DFT results

| formula | space group | functional | remark | result |
|---|---|---|---|---|
| triclinic SrMgNiP2O8 | No. 2 | r2SCAN+U | - | magnetic moment 0.00 μB/formula unit |
| monoclinic GaFe3Ba8S16 | No. 6 | r2SCAN+rVV10 | the magnetic order is undecided | total spin moment 4.58 μB per formula unit |
| BaGe4O9 | C2 | r²SCAN | - | magnetic moment 0.00 μB per formula unit |
| tetragonal Zn2SeS | No. 115 | HSE | - | total spin moment 0.00 μB/formula unit |
| orthorhombic Au2Ni2Co2Mn2N | No. 69 | r²SCAN | another spin order may be lower | total spin moment 11.44 μB per formula unit |
| tetragonal CuSrO2 | - | r2SCAN+U | - | net moment per formula unit 0.00 μB |
| hexagonal AuBaSi | No. 194 | r²SCAN | - | total spin moment 0.00 μB per formula unit |
| CoFe | R-3m | GGA-PBEsol | - | magnetic moment 4.11 μB per formula unit |